DFT results

| Compound | Space group | Theory | Transport spin polarization [%] |
|---|---|---|---|
| UZrSe4 | C2/m | r2SCAN+rVV10 | 100 |
| Hg2PuF4 | C2/m | r2SCAN+U | -34 |
| TaCu2F8 | P-3m1 | r2SCAN+U | -100 |